{"compound": "Sr₆V₅MoO₁₈", "space_group": "P3̄m1, No. 164", "system": "wavelength: 633, thickness: 10", "method": "DFT (r2SCAN)", "mean absorption of a small sphere in water from 700 to 1350 nm [μm² per μm³]": 26.2, "mean ε2 of the transitions between bands from 800 to 2500 nm": 11.1}